Within r2SCAN, eta-Ta2N3 is found to have a Drude plasma frequency of 2.63 eV, a r.m.s. Fermi speed of 3.18 ×10⁵ m/s, a ρ_0λ product of 24.0 ×10⁻¹⁶ Ω m², an ω_p,min of 1.78 eV, a largest intraband plasma frequency of 3.37 eV and a ρλ along the most favorable axis of 14.2 ×10⁻¹⁶ Ω m².
Zr3Cu3O in No. 227 was studied in r2SCAN, where its wavelength of the reflectance dip equals 400 nm and its reflectivity at the dip equals 41 %.
YSeF in No. 129 was studied in r2SCAN shifted to the HSE06 gap, where its theoretical onset–gap separation (E_onset − E_gap) equals 0.36 eV, its energy at which direct absorption first reaches 10 per micrometre equals 3.79 eV, its absorption coefficient at 589 nm from direct transitions equals 0.55 per μm and its photovoltaic efficiency limit of a 0.5 μm film from direct optical transitions equals 16.5 %.
AuZn2 in No. 63 was studied in r2SCAN, where its DOS(E_F) equals 0.24 per eV per atom.
Be2SeS in P-4m2 was studied in AFQMC on cohesion (with the RPA's size correction), where its E_coh (AFQMC) equals 4.31 eV per atom and its fraction of the cohesive energy due to electron correlation equals 28 %.
Within r2SCAN, hexagonal LiZnSb in P63mc (remark: without LO-TO splitting) is found to have a highest-frequency Γ mode without LO–TO splitting of 262 cm⁻¹.
Within r2SCAN, Pd5SnGa in No. 123 is found to have a ρ of 10.54 g/cm³, an average distance from each atom to its closest neighbor of 2.603 Å, a lattice parameter a of 4.064 Å, a lattice constant c of 6.871 Å and an average distance from the Ga site to its 8 nearest neighbors of 2.520 Å.
Within r2SCAN+rVV10, KRuH2Cl8 in No. 2 is found to have an EFG V_zz (K) of -0.49 ×10²¹ V/m², an asymmetry parameter η of the K EFG tensor of 0.48, a size of the K NMR quadrupolar coupling C_Q of 0.715 MHz, a maximum potassium nuclear quadrupole resonance (NQR) frequency of 0.371 MHz, an EFG V_zz (Ru) of -3.25 ×10²¹ V/m² and an asymmetry parameter η of the Ru EFG tensor of 0.66.
Within r2SCAN, YCu3Te3 in No. 148 is found to have a bulk modulus B of 52 GPa.
A Cu vacancy defect (v_Cu) in Cu2InAlSe4 in No. 82 (Wyckoff position 2c at (0, 0.5, 0.25), growth conditions giving the defect its lowest formation energy) was studied in r2SCAN with HSE06 band edges, where its E_f(q = 0, E_F = E_VBM) equals 0.52 eV and its E_f(q = -1, E_F = E_VBM) equals 0.60 eV.
Within r2SCAN+rVV10, C8H9N3O in No. 2 is found to have a stiffness coefficient c11 of 20.8 GPa, a stiffness coefficient c12 of 3.0 GPa, a stiffness coefficient c13 of 4.3 GPa, a stiffness coefficient c22 of 47.6 GPa, a stiffness coefficient c23 of 7.0 GPa and a stiffness coefficient c33 of 32.6 GPa.
Within r2SCAN, YRh4CuGa2 in No. 123 is found to have an imaginary dielectric function ε_2 (interband only) at 3 eV of 16 and an imaginary dielectric function ε_2 (interband only) at 5 eV of 6.6.